CaLaSn₄ (space group Cmcm) / r2SCAN / ΔE_f -0.56 eV atom⁻¹
LaGe₃N₅ (space group P2₁/c) / r2SCAN / ΔE_f -0.57 eV atom⁻¹